First-principles data

- α-spodumene (LiAlSi2O6), T/K = 300: r2SCAN cubic forces at classical thermal displacements percent of harmonic 12, tunnelling percent of conductivity 19